DFT results

formula & symmetry & method & remark & result \\
\hline
ordered In$_{0.2}$Ga$_{0.8}$Sb & #44 & r²SCAN+rVV10 & - & volume of the unit cell (20 atoms) 591.8 Å³ \\
magnesium yttrium carbide Mg$_{2}$Y$_{6}$C & #12 & PET-MAD-S 1.6 (machine-learned potential) & doubtful & volume of the unit cell 492.5 Å³; number of atoms in the cell 18 \\
In-Sn-Bi compound In$_{12}$Sn$_{6}$Bi & #166 & r²SCAN & - & volume of the conventional unit cell (hexagonal axes, 57 atoms) 1655 Å³ \\
Zr-Rh-Ni-Zn compound ZrRhNiZn & #216 & GGA-PBEsol & - & cell volume 231.7 Å³; number of atoms in the cell 16 \\
Ir4Co5Ni & P4/mmm & GGA-PBEsol & - & volume of the unit cell 118.6 Å³; number of atoms in the cell 10; volume per atom 11.86 Å³ \\
InAl$_{2}$P$_{2}$Sb & #8 & PET-OMat-S (machine-learned potential) & - & unit cell volume 304.1 Å³; number of formula units Z 2; volume per atom 25.34 Å³ \\
AgSeCl$_{4}$ & #15 & r²SCAN+rVV10 & - & unit cell volume 601.2 Å³; number of formula units Z 4 \\
hafnium cobalt boride Hf$_{2}$Co$_{6}$B & #123 & r²SCAN & - & volume of the unit cell (Z = 1) 106.1 Å³; volume per atom 11.79 Å³ \\
A15 V3Pt & Pm-3n & CHGNet 0.3.0 (machine-learned potential) & - & unit cell volume 111.8 Å³; number of atoms in the cell 8 \\
Au-Cd compound Au$_{3}$Cd & #221 & GGA-PBE & - & cell volume V (4 atoms) 74.64 Å³ \\
ZrNi2Si2 & Fmmm & PET-OMAD-S (machine-learned potential) & - & volume of the conventional unit cell 268.4 Å³; number of atoms in the cell 20 \\
Bi2Te2Se & R-3m & PBE+D3(BJ) & - & unit-cell volume (hexagonal axes, Z = 3) 475.9 Å³ \\
Y3Zn8 & Immm & r²SCAN & - & unit cell volume 415.6 Å³; number of formula units Z 2 \\
Er-Mn-Ni compound ErMnNi$_{4}$ & #216 & r²SCAN & - & cell volume V (Z = 4) 320.4 Å³ \\
zirconium ruthenium tin telluride Zr$_{3}$Ru$_{4}$SnTe$_{2}$ & #156 & r²SCAN & - & cell volume (10 atoms) 192.0 Å³ \\
RbY2AgS4 & P-6m2 & r²SCAN & - & unit cell volume 196.5 Å³; number of formula units Z 1 \\
K$_{4}$Br$_{2}$IClF$_{4}$ & #38 & r²SCAN+SOC & - & volume of the conventional unit cell 586.2 Å³; number of atoms in the cell 24 \\
hexagonal cadmium telluride & - & r²SCAN+rVV10 & - & conventional cell volume 138.6 Å³; number of formula units Z 2 \\
Al$_{3}$P$_{2}$Sb & #156 & AM05 & - & unit-cell volume 140.8 Å³; number of atoms in the cell 6 \\
MgCu2SiS4 & I-42m & r²SCAN+D3(BJ) & - & unit cell volume 292.3 Å³; number of atoms in the cell 16; volume per atom 18.27 Å³ \\
Pt-Pd compound PtPd$_{3}$ & #166 & r²SCAN & - & unit cell volume (hexagonal axes) 179.9 Å³; number of formula units Z 3; volume per atom 14.99 Å³ \\
alpha-zirconium nitride iodide & - & rVV10 & - & conventional cell volume 147.8 Å³; number of atoms in the cell 6; volume per atom 24.63 Å³ \\
Mo$_{3}$S$_{2}$Se$_{2}$Te$_{2}$ & #156 & rVV10 & - & cell volume V (9 atoms) 197.2 Å³ \\
gallium tin iodide Ga$_{2}$SnI$_{6}$ & #146 & SCAN+rVV10 & - & unit cell volume (hexagonal axes) 1082 Å³; number of atoms in the cell 27; volume per atom 40.07 Å³ \\
Mn-Ni-Zn compound Mn$_{2}$NiZn$_{3}$ & #123 & GGA-PBEsol & - & conventional cell volume 74.18 Å³; number of atoms in the cell 6 \\
francium rubidium silver phosphide FrRb$_{2}$Ag$_{3}$P$_{2}$ & #166 & rev-vdW-DF2 & - & cell volume (hexagonal axes) 700.7 Å³; number of atoms in the cell 24 \\
Y-Fe compound YFe & #63 & r²SCAN & - & cell volume V (Z = 4) 176.5 Å³ \\
strontium calcium bismuth oxide Sr$_{2}$CaBiO$_{6}$ & #14 & r²SCAN & - & unit cell volume 302.8 Å³; number of formula units Z 2 \\
zinc sulfide & #156 & Stillinger-Weber (force field) & - & cell volume V 947.9 Å³; number of atoms in the cell 48 \\
La2AgPtGa4Al8 & I4/mmm & PET-OMat-S (machine-learned potential) & - & cell volume (Z = 2) 627.8 Å³ \\
sodium silver neptunium chloride NaAgNpCl$_{6}$ & #163 & r²SCAN+U & - & unit cell volume (18 atoms) 483.8 Å³ \\
Sc4YN5 & R-3m & PET-MAD-S 1.6 (machine-learned potential) & - & unit cell volume (hexagonal axes, Z = 3) 357.5 Å³; volume per atom 11.92 Å³ \\